crystal, symmetry, theory, remark, result
joegoldsteinite (manganese thiochromite), -, PBE+D3, D3 may have made this false, magnetic moment 1.00 μB per formula unit
orthorhombic NbNi2O5, #60, HSE06 hybrid DFT, the magnetic order is undecided, net magnetic moment per formula unit 0.00 μB
orthorhombic B2FePd, #74, DFT (PBEsol), another spin order may be lower, net magnetic moment 0.77 μB/formula unit
tetragonal Au7Mn, #139, r²SCAN-L, -, net moment 0.00 μB per formula unit